Calculated properties

At the r2SCAN level, L10 FeNi2Ga (I4/mmm) (remark: doubtful: it relaxed to a cell whose proportions differ from the given one's by over 8%) shows a net magnetic moment of 4.02 μB/formula unit.
At the r²SCAN+rVV10 level, trigonal Mn2AlO6 (P-31m) shows a net magnetic moment of 5.00 μB/formula unit.